Calculated properties

We ran HSE on rhombohedral Cd6HgSe3Te4 [R3m] and found that its unit-cell volume (hexagonal axes) is 1368 Å³ and its number of formula units Z is 3.
When tetragonal BaPbHf2O6 [P4/mmm] is calculated with revPBE, the unit cell volume is 149.3 Å³ and the number of atoms in the cell is 10.
When tetragonal Cd5S3Te2 [I-4m2] is calculated with PBEsol+D3(BJ), the conventional cell volume (20 atoms) is 554.3 Å³ and the volume per atom is 27.71 Å³.
We ran PW91 on Cs3Rb [Fm-3m] and found that its volume of the unit cell (16 atoms) is 1295 Å³.
When hexagonal Sc6FeTe2 [P-62m] is calculated with GGA-PBEsol, the unit cell volume (Z = 1) is 187.9 Å³ and the volume per atom is 20.88 Å³.
When tetragonal HfZrSn [P4/nmm] is calculated with MACE-MPA-0 (machine-learned potential), the cell volume (6 atoms) is 136.6 Å³.
We ran SevenNet-0 (machine-learned potential) on 2H delafossite silver cobalt oxide and found that its cell volume V (Z = 2) is 92.28 Å³.
When SrCaAu2As2 [Imm2] is calculated with r²SCAN+D3(BJ)-ATM, the cell volume is 557.6 Å³ and the number of formula units Z is 4.